First-principles data

r2SCAN+rVV10 gives Cs2Pd2RhS4 [Fmmm] an average Cs Bader charge of 0.81 e, an average Pd Bader charge of 0.28 e, an average Rh Bader charge of 0.36 e and an average S Bader charge of -0.63 e. r2SCAN predicts that IrNi2 [C2/m] has an average Ni Bader charge of 0.19 e and an average Ir Bader charge of -0.38 e. r2SCAN+rVV10 predicts that Bi2ClIS2 [Pmm2] has an average Bi Bader charge of 1.43 e, an average S Bader charge of -0.93 e, an average I Bader charge of -0.37 e and an average Cl Bader charge of -0.63 e. r2SCAN gives Ir3MnO12Rb2 [R-3m] an average Rb Bader charge of 0.91 e, an average Mn Bader charge of 2.03 e, an average Ir Bader charge of 2.31 e and an average O Bader charge of -0.90 e. r2SCAN gives Sc3Ni2Zn9 [Immm] an average Sc Bader charge of 1.54 e, an average Ni Bader charge of -0.59 e and an average Zn Bader charge of -0.38 e. r2SCAN gives Cu2NaP2Y [P-3m1] an average Na Bader charge of 0.84 e, an average Y Bader charge of 1.82 e, an average Cu Bader charge of -0.04 e and an average P Bader charge of -1.29 e. r2SCAN+U predicts that BaCu3F12Li4 [Im-3] has an average Li Bader charge of 0.92 e, an average Ba Bader charge of 1.71 e, an average Cu Bader charge of 1.41 e and an average F Bader charge of -0.80 e. r2SCAN gives CoInSe3Ta [P2_1/m] an average Co Bader charge of 0.30 e, an average In Bader charge of 0.64 e, an average Ta Bader charge of 1.68 e and an average Se Bader charge of -0.88 e. r2SCAN+U gives BFeNa3O7P [P2_1/m] an average Na Bader charge of 0.89 e, an average Fe Bader charge of 1.97 e, an average B Bader charge of 2.39 e, an average P Bader charge of 3.88 e and an average O Bader charge of -1.56 e. r2SCAN gives Ca3Ga6Pt5 [Pmmn] an average Ca Bader charge of 1.41 e, an average Pt Bader charge of -1.35 e and an average Ga Bader charge of 0.42 e. r2SCAN predicts that In3La2Mg [Fmmm] has an average La Bader charge of 1.22 e, an average Mg Bader charge of 1.21 e and an average In Bader charge of -1.22 e. r2SCAN+rVV10 gives CsYP2Se4S3 [C2] an average Cs Bader charge of 0.85 e, an average Y Bader charge of 1.99 e, an average P Bader charge of 0.98 e, an average Se Bader charge of -0.59 e and an average S Bader charge of -0.82 e.